Calculated properties

V₃Cr₂Ba₅O₁₄ [P1]; PBE+U; calculated E_CBM − E_VBM over the mesh k-points only (may exceed the true Eg, taken as 0 if below 0.1 eV) 1.49 eV